Simulation summary

We ran PBE on TiCrCN (P4/mmm) (remark: not the ground state) and found that its net magnetic moment is 2.36 μB per formula unit.
We ran PBEsol on PrMnSi (P4/nmm) (remark: other calculations of this phase find no net moment) and found that its net magnetic moment is 3.88 μB per formula unit.
We ran r2SCAN-L on TiVO₄ (No. 26) (remark: other calculations of this phase find no net moment) and found that its net magnetic moment is 1.00 μB per formula unit.
When AgGaS2 (P3m1) is calculated with r2SCAN, the net magnetic moment is 0.00 μB per formula unit.